First-principles data

## PdAl (space group #166)
EAM (force field) results
cell volume V (hexagonal axes): 96.52 Å³
number of atoms in the cell: 6
volume per atom: 16.09 Å³

## Pt4Ag (space group I4/m)
MACE-MPA-0 (machine-learned potential) results
cell volume V: 158.9 Å³
number of atoms in the cell: 10

## Zr2NbTaN4 (space group #25)
DFT-HSE06 results
cell volume V (8 atoms): 88.97 Å³
volume per atom: 11.12 Å³

## MgCd3SeTe3 (space group #156)
SevenNet-0 (machine-learned potential) results
cell volume V (8 atoms): 274.3 Å³

## CuPdAu10 (space group C2/m)
PET-MAD-S 1.6 (machine-learned potential) results
cell volume V: 409.7 Å³
number of formula units Z: 2

## AgZn2BO4 (space group #82)
DFT-r2SCAN results
cell volume V (16 atoms): 169.0 Å³

## BaSc2Cu3 (space group #139)
DFT-r2SCAN results
cell volume V: 616.3 Å³
number of atoms in the cell: 24

## MgCd2Hg2Se5 (space group #160)
DFT-r2SCAN results
cell volume V (hexagonal axes): 858.1 Å³
number of formula units Z: 3

## Ni4InSn7 (space group P-43m)
DFT-r2SCAN results
cell volume V (Z = 1): 239.3 Å³

## Nb3In (space group #223)
DFT (LDA) results
cell volume V: 143.3 Å³
number of atoms in the cell: 8
volume per atom: 17.91 Å³

## MgAgSe2O6 (space group C2/m)
HSE12 results
cell volume V (Z = 2): 296.7 Å³

## Co2RuO4 (space group Imma)
r2SCAN+U results
cell volume V (28 atoms): 304.4 Å³

## PtPd2Au (space group #123)
DFT-PBEsol results
cell volume V (4 atoms): 60.85 Å³

## A7 P (space group #166)
rev-vdW-DF2 results
cell volume V (hexagonal axes, 6 atoms): 96.73 Å³

## Au3In (space group Pm-3m)
DFT-r2SCAN results
cell volume V: 73.62 Å³
number of formula units Z: 1

## Li2HgRhF8 (space group Cmmm)
DFT-r2SCAN results
cell volume V (Z = 2): 296.9 Å³